Compound & Symmetry & Theory & Result \\
\hline
Na2Ga2OSe3 & C2 & PBEsol & cell volume 353.2 Å³; number of formula units Z 2 \\
Be$_{3}$Cu$_{5}$S$_{6}$Se$_{2}$ & P3m1 & HSE06 & cell volume 269.5 Å³; number of atoms in the cell 16 \\
CrAuAg$_2$S$_4$ & Pbam, #55 & r2SCAN & cell volume 318.2 Å³; number of formula units Z 2; volume per atom 19.89 Å³ \\
CdZnGe$_{2}$P$_{4}$ & I$\bar{4}$ & HSE06 & cell volume 340.5 Å³; number of atoms in the cell 16; volume per atom 21.28 Å³ \\
Sn$_{2}$Ge$_{4}$SiC & Fmm2 & HSE06 & cell volume 698.2 Å³; number of atoms in the cell 32; volume per atom 21.82 Å³ \\
LaZrN$_{2}$ & R$\bar{3}$m & MACE-MPA-0 (machine-learned potential) & cell volume (hexagonal axes) 176.5 Å³; number of atoms in the cell 12 \\
HfZrNi$_{6}$ & P$\bar{6}$m2 & r2SCAN+rVV10 & cell volume 100.6 Å³; number of atoms in the cell 8 \\
LiMn6Ga2Ge4 & P6/mmm & PBE & cell volume 186.8 Å³; number of atoms in the cell 13; volume per atom 14.37 Å³ \\
ZrNb$_{2}$N$_{3}$ & C2/m & SevenNet-l3i5 (machine-learned potential) & cell volume 274.3 Å³; number of formula units Z 4 \\
HfZrMoAu & P4mm & optB86b-vdW & cell volume 75.03 Å³; number of formula units Z 1 \\
BaMoS$_{4}$ & I4$_{1}$/a & PET-MAD-S 1.6 (machine-learned potential) & cell volume (24 atoms) 682.3 Å³ \\
Na$_{3}$As & P6$_{3}$/mmc & r2SCAN & cell volume (Z = 2) 197.4 Å³ \\
Ti2Ta2NbCo5 & P4/mmm & PBEsol & cell volume 132.3 Å³; number of formula units Z 1; volume per atom 13.23 Å³ \\
D03 Fe$_{3}$Al & - & PBE & cell volume (16 atoms) 189.0 Å³; volume per atom 11.81 Å³ \\
Ni$_{2}$Al$_{3}$In & Pn$\bar{3}$m & HISS & cell volume (12 atoms) 191.7 Å³; volume per atom 15.97 Å³ \\
Nb$_{4}$WSe$_{10}$ & R3m & r2SCAN+rVV10 & cell volume (hexagonal axes) 982.5 Å³; number of formula units Z 3; volume per atom 21.83 Å³ \\
NiIr2 & P-3m1 & r2SCAN+rVV10 & cell volume (Z = 1) 39.16 Å³ \\
TlInBi2 & P4/mmm & SevenNet-0 (machine-learned potential) & cell volume 125.8 Å³; number of atoms in the cell 4 \\
ZrTi$_{5}$N$_{6}$ & C2/m & GFN1-xTB (tight binding) & cell volume (24 atoms) 222.0 Å³; volume per atom 9.249 Å³ \\
PbSnAs$_{2}$ & R3m & PBE+D3(BJ) & cell volume (hexagonal axes) 403.1 Å³; number of atoms in the cell 12 \\
LaHBr$_{2}$ & P6$_{3}$/mmc & HSE06+D3 & cell volume 193.0 Å³; number of atoms in the cell 8 \\
Mg2Cd3Te5 & R3m & PBEsol & cell volume (hexagonal axes, 30 atoms) 1017 Å³ \\
TiMoH & Cm & PET-OMat-S (machine-learned potential) & cell volume (Z = 2) 68.93 Å³ \\
Ta$_{3}$W$_{3}$Mo$_{2}$ & Immm & r2SCAN & cell volume 264.0 Å³; number of formula units Z 2 \\